Simulation summary

## chalcopyrite CaGeN2
MPB, on r2SCAN with the gap of HSE06 results
short-wavelength limit of anomalous group-velocity dispersion in a waveguide: 587 nm